AlBa4FeNb2O12 (Amm2)
functional: GGA-PBE
cell volume: 539.3 Å³
number of atoms in the cell: 40
volume per atom: 13.48 Å³

At4La3Se3TeY (Cm)
functional: rVV10
volume of the conventional unit cell: 945.5 Å³
number of formula units Z: 2

MgIn3 (Pm-3m)
functional: GGA-PBE
unit cell volume: 101.6 Å³
number of formula units Z: 1
volume per atom: 25.39 Å³

BaN2Th (P63/mmc)
functional: r²SCAN
conventional cell volume (Z = 2): 157.1 Å³
volume per atom: 19.64 Å³

ZrTiTe4 (P-3m1)
functional: PBE+D3(BJ)
unit cell volume (6 atoms): 159.0 Å³

CaGaIr2P (P4/nmm)
functional: r²SCAN
unit cell volume: 167.4 Å³
number of atoms in the cell: 10

O4RuTa (I41md)
functional: r²SCAN+rVV10
volume of the unit cell: 267.3 Å³
number of formula units Z: 4

Al2InP3 (Pmm2)
functional: MACE-MPA-0 (machine-learned potential)
conventional cell volume: 270.5 Å³
number of formula units Z: 2

Al3CuNiPdZr3 (P-6)
functional: r²SCAN
unit cell volume: 150.0 Å³
number of formula units Z: 1

MgMnNPt2 (P4/mmm)
functional: LAK
remark: not the ground state; doubtful
volume of the conventional unit cell: 73.65 Å³
number of formula units Z: 1

AuCa2Ni3 (R-3m)
functional: r²SCAN
unit cell volume (hexagonal axes): 296.6 Å³
number of formula units Z: 3

RbNi2Te2 (I4/mmm)
functional: r²SCAN+rVV10
cell volume V: 245.1 Å³
number of atoms in the cell: 10
volume per atom: 24.51 Å³

AlAsIn2P2 (Cm)
functional: GGA-PBE
unit cell volume (Z = 4): 608.6 Å³

Ga2In (I4/mmm)
functional: OFR2
volume of the unit cell: 122.4 Å³
number of atoms in the cell: 6
volume per atom: 20.39 Å³

CuIn3Sr (I4mm)
functional: HSE
cell volume V: 252.5 Å³
number of atoms in the cell: 10
volume per atom: 25.25 Å³

Nb3C (Cmcm)
functional: GGA-PBEsol
cell volume V (16 atoms): 225.7 Å³

Ba2Fe2Rh2BiAs3 (C2)
functional: MACE-MPA-0 (machine-learned potential)
remark: doubtful: it relaxed to a cell whose proportions differ from the given one's by over 8%
unit cell volume: 450.2 Å³
number of formula units Z: 2
volume per atom: 22.51 Å³

NO2SrTa (Ama2)
functional: r²SCAN
conventional cell volume (40 atoms): 522.4 Å³

GaIr4Mn (P-6m2)
functional: r²SCAN
volume of the conventional unit cell: 84.36 Å³
number of formula units Z: 1
volume per atom: 14.06 Å³

Ag3AuY2 (P4mm)
functional: GGA-PBEsol
volume of the unit cell: 122.5 Å³
number of formula units Z: 1
volume per atom: 20.42 Å³

O3PbTi (Amm2)
functional: r²SCAN
unit cell volume: 125.7 Å³
number of atoms in the cell: 10
volume per atom: 12.57 Å³

Bi2Sc3SbO12 (P-1)
functional: r²SCAN+rVV10
cell volume (Z = 1): 220.9 Å³

IrTi3 (Fm-3m)
functional: MACE-MPA-0 (machine-learned potential)
cell volume: 247.3 Å³
number of formula units Z: 4
volume per atom: 15.45 Å³

Cl6ReV (P-31m)
functional: r²SCAN
unit-cell volume: 207.3 Å³
number of formula units Z: 1

La2Ta2C3 (C2/m)
functional: PET-OMat-S (machine-learned potential)
unit cell volume (14 atoms): 246.4 Å³
volume per atom: 17.60 Å³

AsBiCdSn (I212121)
functional: PET-MAD-S 1.6 (machine-learned potential)
conventional cell volume (Z = 4): 524.8 Å³

Sn3SeTe2 (C2/c)
functional: r²SCAN
unit cell volume (24 atoms): 734.8 Å³
volume per atom: 30.62 Å³

Zn2TeSe (P-4m2)
functional: GGA-PBEsol
cell volume V: 100.5 Å³
number of atoms in the cell: 4

F4Pb (I4/mmm)
functional: PET-OMat-S+D3(BJ) (machine-learned potential)
conventional cell volume: 153.5 Å³
number of atoms in the cell: 10

PdTe2 (Pa-3)
functional: revTPSS
unit cell volume: 285.6 Å³
number of atoms in the cell: 12
volume per atom: 23.80 Å³

Mo5As4 (I4/m)
functional: GGA-PBE
unit cell volume (18 atoms): 308.5 Å³

InLiSn2 (P42/ncm)
functional: r²SCAN
volume of the conventional unit cell: 454.7 Å³
number of atoms in the cell: 16